formula, method, remark, result
P63mc CdSe(10-10) on Pnma SrV2O6(100), r²SCAN+rVV10, -, work of separation per unit area 0.20 J m-2; d_min (film–substrate) 2.58 Å; interface dipole potential step ΔV -0.43 eV
cubic ZnS(110) with a thortveitite-type Lu₂Si₂O₇(110) overlayer, r²SCAN+rVV10, -, work of separation per unit area 0.60 J m-2; d_min (film–substrate) 2.08 Å; interface dipole potential step ΔV -0.70 eV
C49 ZrSi₂(021) with a hexagonal V₂AlC(0001) overlayer, r²SCAN+rVV10, -, work of separation per unit area 4.51 J m-2; d_min (film–substrate) 2.33 Å; work function difference (V₂AlC minus ZrSi₂) 0.16 eV
Al(001)/GaN(112̄0) (wurtzite type), r²SCAN+rVV10, this method failed its lab check, interface separation energy 2.17 J m-2; work of adhesion (limited to the metal's work of cohesion) 2.17 J m-2; wetting angle θ 36 deg